{"compound": "trigonal In2Al4As5Sb", "space_group": "No. 156", "method": "DFT-HSE06", "unit cell volume (Z = 1) [Å³]": 308.2, "volume per atom [Å³]": 25.68}
{"compound": "monoclinic ScHfAu6", "space_group": "No. 12", "method": "DFT-r2SCAN", "unit cell volume (16 atoms) [Å³]": 288.2}
{"compound": "orthorhombic Ti11Cr2In3", "space_group": "No. 25", "method": "DFT-PBE", "unit cell volume (Z = 1) [Å³]": 279.2}
{"compound": "skutterudite PrRu4P12", "method": "BEEF-vdW", "unit cell volume (34 atoms) [Å³]": 534.1, "volume per atom [Å³]": 15.71}
{"compound": "orthorhombic TaWAl", "space_group": "No. 42", "method": "DFT-PBEsol", "unit cell volume [Å³]": 583.9, "number of atoms in the cell": 36}
{"compound": "monoclinic AgHg2InSeS3", "space_group": "No. 8", "method": "HISS+SOC", "unit cell volume [Å³]": 410.4, "number of formula units Z": 2}
{"compound": "AgAu3Sc4O8", "space_group": "Pmma", "method": "DFT-HSE06", "unit cell volume (32 atoms) [Å³]": 442.6}
{"compound": "orthorhombic PbPtO4", "space_group": "No. 65", "method": "DFT-r2SCAN", "unit cell volume [Å³]": 151.1, "number of atoms in the cell": 12}